Co2Ni2GeSi (P4mm) / LDA / density of states within about 0.2 eV of the Fermi energy: 1.204 states/eV per atom / largest single-site spin moment (m$_{max}$): 0.001 μB
monoclinic K$_5$AmTaP$_4$ (Cc, no. 9) / r²SCAN+rVV10 / electric field gradient V$_{zz}$ at Ta: 5.00 ×10²¹ V/m² / Ta quadrupolar asymmetry parameter η$_Q$: 0.99 / Ta quadrupolar coupling constant C$_Q$ (absolute value): 383 MHz / max. NQR freq. (Ta): 73.6 MHz
monoclinic Y$_2$ScCrS$_6$ (P2$_1$/c, no. 14) / r2SCAN / ΔE$_{hull}$: 18 meV/atom / E$_{coh}$ per atom: 5.35 eV/atom / ρ: 3.85 g/cm3
MgHf2Rh (P4mm), at 6 GPa / HSE06 / average volume per atom: 18.2 Å3/atom
tetragonal BaPt$_2$S$_3$ (P4$_1$2$_1$2, no. 92), Ba-site vacancy, at the chemical potential limit most favorable to the defect / r²SCAN with HSE06 band edges (remark: further charges may be stable) / energy of formation for net charge -2 with the electron chemical potential at the VBM: 2.69 eV
cubic spinel ZnGa$_2$O$_4$, 1s core orbital of oxygen / HSE06 / E$_B$ measured from E$_{VBM}$: 526.82 eV
cubic PdPtCu$_2$ (Fm$\bar{3}$m, no. 225) / r2SCAN / electronic density of states at the Fermi level N(E$_F$): 0.96 per eV per atom
orthorhombic YAl (Cmcm, no. 63) / r2SCAN / G: 36 GPa / modulus of elasticity in tension: 92 GPa
SrPbGa4O8 (Imm2) / HSE06 / calculated bandgap: 4.78 eV
monoclinic Sr$_5$P$_3$ (C2/m, no. 12) / r²SCAN+rVV10 / Sr–P nearest-neighbor distance: 3.00 Å
filled skutterudite LaRu4As12 (Im-3) / r2SCAN / volume-normalised absorption cross-section of a small spherical particle in water over 400–700 nm: 5.6 μm²/μm³ / volume-normalised absorption cross-section of a small spherical particle in water over 700–1350 nm: 1.4 μm²/μm³
rhombohedral Ba$_4$ZrRu$_3$O$_{12}$ (R$\bar{3}$m, no. 166) / r2SCAN / conduction-band effective mass: 4.40 mₑ